Crystal	Symmetry	Case	Method	Remark	Formation energy with Fermi level in mid gap [eV]
CdBeS<sub>2</sub> (cadmium beryllium sulfide)	Pna2<sub>1</sub>, #33	substitutional Li impurity at the Cd site (Li<sub>Cd</sub>), at the allowed chemical potentials that minimize its formation energy	r²SCAN with HSE06 band edges	further charges may be stable	-0.21